DFT results

1. Li2Mn3RhO8 (C2/m, monoclinic): r²SCAN+U shifted to the HSE06 gap refractive index at 589 nm (nearly perpendicular to the ab plane) 2.40, refractive index at 589 nm (along b) 2.50, refractive index at 589 nm (at 3° from a) 2.52
2. Co2As2O7 (Cm): r²SCAN+U shifted to the HSE06 gap refractive index at 589 nm (at 26° from a) 1.89, refractive index at 589 nm (at 38° from c) 1.90, refractive index at 589 nm (along b) 1.91
3. Tl2Bi2NpS6 (C2/m, monoclinic): r²SCAN+rVV10 shifted to the HSE06 gap refractive index at 589 nm (at 32° from c) 2.98, refractive index at 589 nm (at 14° from a) 3.15, refractive index at 589 nm (along b) 3.16
4. CaTiO(PO4) (C2/c, monoclinic): r²SCAN+U shifted to the HSE06 gap refractive index at 589 nm (perpendicular to the bc plane) 1.74, refractive index at 589 nm (along b) 1.81, refractive index at 589 nm (along c) 1.93
5. Pr3Si2S8I (C2/c, monoclinic): r²SCAN shifted to the HSE06 gap refractive index at 589 nm (at 24° from c) 2.51, refractive index at 589 nm (along b) 2.52, refractive index at 589 nm (at 16° from a) 2.54
6. HgZnNi2F8 (Cmmm): r²SCAN+U shifted to the HSE06 gap refractive index at 589 nm (along a) 1.60, refractive index at 589 nm (along b) 1.60, refractive index at 589 nm (along c) 1.63
7. Y2Bi2O7 (Cm, monoclinic): r²SCAN shifted to the HSE06 gap refractive index at 589 nm (along b) 2.23, refractive index at 589 nm (nearly perpendicular to the bc plane) 2.34, refractive index at 589 nm (at 6° from c) 2.37
8. MnSn2O6 (P4_2/mnm, tetragonal): r²SCAN+U shifted to the HSE06 gap refractive index at 589 nm (across c) 2.26, refractive index at 589 nm (along c) 2.39
9. KMnCmWO6 (P21): r²SCAN+U shifted to the HSE06 gap refractive index at 589 nm (along c) 2.19, refractive index at 589 nm (along a) 2.27, refractive index at 589 nm (along b) 2.29
10. Mg2Ta2VO8 (C2/c): r²SCAN+U shifted to the HSE06 gap refractive index at 589 nm (along b) 2.15, refractive index at 589 nm (at 42° from a) 2.15, refractive index at 589 nm (at 41° from c) 2.17